First-principles data

r2SCAN+rVV10 with HSE06 band edges run on tetragonal AlInP2 (100) [zincblende (110)] grown on tetragonal Ga2AsP (112) [zincblende (110)], coincidence cell 4 (remark: not checked against measurements) finished: valence band offset of AlInP2 with respect to Ga2AsP = -0.46 eV, conduction band offset of AlInP2 with respect to Ga2AsP = -0.04 eV
r²SCAN run on Ca4Ag3Zn (space group No. 25) finished: zz component of the Zn electric-field-gradient tensor in its principal axis system = 3.21 ×10²¹ V/m², Zn quadrupolar asymmetry parameter ηQ = 0.34, magnitude of CQ(Zn) = 9.47 MHz, Zn NQR frequency ν_NQR (highest line) = 2.78 MHz
r2SCAN+rVV10 run on Sr8Bi4OF2 (space group No. 139), (103) face, terminated by half a plane of SrO, with Sr beneath, from the bulk band edges finished: E_vac − E_CBM = 1.15 eV
r2SCAN+rVV10 with HSE06 band edges run on Ce(001) on CaO(001) (rock salt structure) finished: n-type Schottky barrier height = 1.00 eV
r²SCAN run on NiWP2 (space group No. 194) finished: electronic DOS in a window of about ±0.2 eV centered on the Fermi energy = 0.252 states/eV per atom
r²SCAN run on Ba4BiScTi4O15 (space group No. 65) finished: me*[001] = 0.63 m_0, electron effective mass along a = 2.8 m_0, electron mass parallel to the b-axis = 6.9 m_0
r2SCAN+rVV10 with HSE06 band edges run on InSe3 (space group No. 1), vacancy on the Se sublattice, site 1a at 0.98 0.73 0.35, in the growth that favours it most (remark: further charges may be stable) finished: formation energy in the +2 charge state with the Fermi level at the valence band maximum = 0.15 eV, formation energy in the +1 charge state with the Fermi level at the valence band maximum = 0.24 eV, formation energy in the 0 charge state with the Fermi level at the valence band maximum = 0.51 eV, formation energy in the -1 charge state with the Fermi level at the valence band maximum = 1.80 eV, formation energy in the -3 charge state with the Fermi level at the valence band maximum = 4.05 eV
r²SCAN run on Cr9FeB6 (space group I4/m) finished: incompressibility = 239 GPa
GGA-PBEsol run on CeCo2Ga2 (space group No. 139) finished: crystal density = 8.320 g/cm3, mean nearest-neighbor separation = 2.489 Å, unit-cell parameter a = 4.047 Å, c lattice constant = 9.686 Å, Co-site bond length averaged over the 4 nearest neighbours = 2.328 Å
r²SCAN run on Sm2Co7B3 (space group No. 191) finished: non-4f contribution to the total magnetic moment = 5.54 μB per formula unit, magnetic polarization J with 4f moments omitted = 0.46 T
r²SCAN run on Y4Cu3Au (space group No. 25) finished: average Bader charge of Y = 1.56 e, average Bader charge of Cu = -1.44 e, average Bader charge of Au = -1.94 e
r²SCAN run on AgCd2GaS4 (space group No. 121) finished: √⟨u²⟩ per Cartesian component for Ag at 298 K = 0.170 Å, √⟨u²⟩ per Cartesian component for Cd at 298 K = 0.131 Å, √⟨u²⟩ per Cartesian component for Ga at 298 K = 0.105 Å, √⟨u²⟩ per Cartesian component for S at 298 K = 0.114 Å
r2SCAN shifted to the HSE06 gap+SOC run on Cs2PaOCl5 (space group I4mm) finished: optical absorption edge at 1 μm⁻¹ (direct transitions only) = 5.23 eV, theoretical absorption onset relative to the band gap = 0.25 eV, optical absorption edge at 10 μm⁻¹ (direct transitions only) = 5.73 eV, direct absorption coefficient at 589 nm = 0.00 per μm, ideal solar conversion efficiency of a 0.5 micron thick PV cell without phonon-assisted absorption = 0.0 %
SevenNet-0 (machine-learned potential) run on CdPb3Sn2S6 (space group No. 6), at 6 GPa finished: lowest Γ-point phonon frequency excluding acoustic modes (imaginary reported as negative) = 26.43 cm-1
r²SCAN run on Ti3Ru2 (space group No. 123) finished: worst-axis resistivity scaling figure of merit ρ0 × λ = 28.4 ×10⁻¹⁶ Ω m²
r²SCAN run on AcSb5O12 (space group No. 166) finished: zz component of the Ac electric-field-gradient tensor in its principal axis system = 2.91 ×10²¹ V/m², Ac quadrupolar asymmetry parameter ηQ = 0.00